Computed values

Fr2Cu3SnF12 (space group R-3m)
functional: r2SCAN+U
unit cell volume (hexagonal axes, Z = 3): 904.0 Å³

rock-salt HfN
functional: DFT-r2SCAN
unit cell volume (8 atoms): 92.68 Å³

NaFe2F6 (space group P42nm)
functional: r2SCAN+U
unit cell volume: 223.7 Å³
number of formula units Z: 2

Ni₃Pd₃In₂Sn₄ (space group Imm2)
functional: DFT-r2SCAN
unit cell volume: 450.9 Å³
number of atoms in the cell: 24